Simulation summary

Within r2SCAN, Ga2Ni4Ca(100) surface (I4/mcm, tetragonal) is found to have a r2SCAN-calculated energy of nondissociative adsorption of N2 of -0.78 eV.